DFT results

r2SCAN+rVV10 gives K3 Np3 Se8 Sn1 [R-3m] a ΔEf of -1.51 eV per atom.

PET-OMAD-S (machine-learned potential) predicts that V_Ca^0 (8-fold site) in Ca1 Ge2 [P-3m1] (36-atom cell, Ge-rich growth conditions) has a formation energy E_f of 1.14 eV.

DFT (r2SCAN) predicts that Hf4LiCu [Cmmm] has a computed bandgap energy of 0.00 eV.

DFT (r2SCAN) predicts that Ba2 N3 P1 [P-1] (calculated at 600 K) has a median mean free path of heat-carrying phonons of 5.0 nm, a median group velocity of heat-carrying phonons of 2.5 km/s and a median phonon lifetime (heat-carrying modes) of 2.0 ps.

DFT (r2SCAN) predicts that the (10-1) face of Ir1 O4 Y1 [P21/c] (terminated by a half layer of O over a half layer of O and O) has a magnetic moment within the atomic spheres of the uppermost Ir atoms of 0.51 Bohr magnetons.

DFT (r2SCAN) gives La3 Mg1 Pd2 [P4/mmm] a cell volume per atom of 27.1 Å³/atom.

DFT-PBEsol gives a (110) film of BaPdTe (about 11 Å thick (on the ordered crystal's own axes), with Ca for the outermost Ba) a VBM depth below vacuum of 4.08 eV.

DFT (r2SCAN) predicts that Co1 Ga3 Ni12 [P4/mmm] has a saturation magnetic polarisation Js of 0.48 T and a spin polarization at the Fermi level of -58 %.

r2SCAN+rVV10 predicts that AgCuIn2Te4 [I-42m] has a computed min. direct gap of 0.24 eV and a computed energy gap including spin-orbit interaction of 0.06 eV.

hybrid DFT (HSE06) gives Mg_Sc in double perovskite Ca2ScSbO6 a charge-state transition level (-1/+1) referenced to the VBM of 0.89 eV and a charge-state transition level (-1/+1) under the CBM of 4.90 eV.

DFT (r2SCAN) gives Mn1 Ni5 Si1 [P4/mmm] a plasma frequency of 4.52 eV, a √⟨v_F²⟩ of 3.34 ×10⁵ m/s, a product of electrical resistivity ρ and carrier mean free path λ of 10.1 ×10⁻¹⁶ Ω m², a ħω_p,min of 4.42 eV, a maximum Drude plasma frequency of 4.56 eV and a ρ0λ along the best axis of 10.0 ×10⁻¹⁶ Ω m².

r2SCAN+SOC gives V_Ag^0 (site 1 of 7) in Ag14 Ga1 Sn1 [Amm2] (vs. pure elements, 32 atoms/cell) (remark: doubtful: it includes the strain energy of another functional's geometry) a formation energy E_f of 0.95 eV.

r2SCAN+U predicts that PdCrSbO6 [P42nm] (at 600 K) has a 3rd-order/2nd-order force ratio in percent for thermal displacements with classical statistics of 18, a four-phonon percentage of the total scattering rate of heat-carrying phonons of 19 and a coherence contribution to lattice thermal conductivity in percent of 5.

r2SCAN+rVV10 gives Sb4 Sc2 V3 [P-1] a maximum local magnetic moment of 1.95 Bohr magnetons, a saturation magnetic polarisation Js of 0.00 T and an absolute spin polarisation at the Fermi level of 0.00 %.

EV93 gives C2 Hg1 N2 [I-42d] a hole eff. mass (directional harmonic avg.) of 2.586 m0.

DFT (r2SCAN) gives tetragonal SmVO4 [I41/amd] (calculated at 600 K) a median mean free path of heat-carrying phonons of 19 nm, a median group velocity of heat-carrying phonons of 3.3 km/s and a median phonon lifetime (heat-carrying modes) of 5.3 ps.

DFT (LDA) gives Au4 Pt2 Rh3 [Fmm2] (remark: doubtful: it includes the strain energy of another functional's geometry) an energy relative to the composition-weighted average of Pt5Au4 and Rh5Au4 in their I4/mmm forms of 12.83 meV per atom.

hybrid DFT (HSE06) gives As6 Ca3 Sc2 Zr1 [C2/m] a computed bandgap energy of 0.00 eV.

r2SCAN+U predicts that Fe1 O4 Ru1 [P21/c] (calculated at 300 K) has an intragranular κ_lat along the a axis (grain size 100 nm) of 9.3 W/(m·K), a κL ∥ b (within one 100 nm grain) of 9.4 W/(m·K) and a lattice thermal conductivity along the c axis within a single 100 nm grain of 10 W/(m·K).

EAM (force field) predicts that Co1 Pt1 [P-3m1] has a shear modulus (VRH average) of 63.84 GPa, a polycrystalline Young's modulus (Hill) of 175.3 GPa, a single-crystal elastic constant C11 of 329.5 GPa, a single-crystal elastic constant C12 of 210.1 GPa, a single-crystal elastic constant C13 of 172.5 GPa and a single-crystal elastic constant C33 of 309.2 GPa. When Co1 Pt1 (phase not stated) is measured, the Young's modulus is 196.13 GPa (tempered after quenching, partly ordered).

r2SCAN with the gap of HSE06, with independent particles gives rhombohedral double perovskite Ba2BiSbO6 a k_film(193 nm) of 0.78 and an index of refraction of the film at 193 nm of 2.05.

DD-RSH-CAM with spin-orbit coupling gives alpha-PbO2-type SnO2 [Pbcn] a computed energy by which the lowest direct gap exceeds the band gap with the DD-RSH-CAM functional of 0.00 eV.

DFT (r2SCAN) gives Ba3 Cu2 Ho2 O10 Pt1 [C2/m] a root-mean-square displacement of oxygen atoms along a at 298 K of 0.083 angstrom, an RMS atomic displacement (O, b axis, 298 K) of 0.086 angstrom and a √⟨u_c²⟩ of O at 298 K of 0.085 angstrom.

PET-MAD-S 1.6 (machine-learned potential) gives Ba5SrLa2Cd8 [I4/mmm] a shear modulus (VRH average) of 14.47 GPa, a polycrystalline Young's modulus (Hill) of 37.30 GPa, a single-crystal elastic constant C11 of 51.00 GPa, a single-crystal elastic constant C12 of 13.20 GPa, a single-crystal elastic constant C13 of 23.26 GPa and a single-crystal elastic constant C33 of 43.00 GPa.

rVV10 gives NbVO5 [P21/m] (remark: doubtful) an electron band mass of 1.15 m0.

r2SCAN+rVV10 predicts that melt-quenched amorphous IGTO (Sn:Ga:In = 71:21:8) (remark: a learned potential made the glass) has a specific heat capacity in the harmonic approximation at 500 K of 0.460 J/(g K) and a specific heat capacity in the harmonic approximation at 600 K of 0.475 J/(g K).

DFT (r2SCAN) gives arsenopyrite-type RuSbTe [P21/c] an averaged Ru self-IFC of 249 N/m, an averaged Sb self-IFC of 161 N/m and an averaged Te self-IFC of 202 N/m.

rMS-RPBEl predicts that MnAl12 [Im-3] (+0.75% biaxial strain in the (001) plane) has a density of states within about 0.4 eV of the Fermi energy of 0.285 states/eV per atom, an energy relative to the unstrained structure of 1.100 meV per atom and an average in-plane stress (tensile positive) of 1.538 GPa.

DFT (r2SCAN) gives B2 Co2 Nd1 [I4/mmm] a ΔEf of -0.46 eV per atom.

r2SCAN+rVV10 predicts that amorphous Hf76Y18La6 oxide (remark: a learned potential made the glass) has a specific heat capacity in the harmonic approximation at 100 K of 0.125 J/(g K), a specific heat capacity in the harmonic approximation at 150 K of 0.185 J/(g K), a specific heat capacity in the harmonic approximation at 200 K of 0.232 J/(g K), a specific heat capacity in the harmonic approximation at 250 K of 0.266 J/(g K), a specific heat capacity in the harmonic approximation at 300 K of 0.291 J/(g K) and a specific heat capacity in the harmonic approximation at 400 K of 0.322 J/(g K).

hybrid DFT (HSE06) gives Ba2 O6 Re1 Tb1 [Fm-3m] (remark: 4f levels left out) a computed min. direct gap of 1.28 eV.

DFT (r2SCAN) gives SrAt2·2H2O [C2/c] an E above hull of 0.0 meV per atom, a density ρ of 5.43 g/cm³ and a formation energy with SOC of -1.237 eV per atom.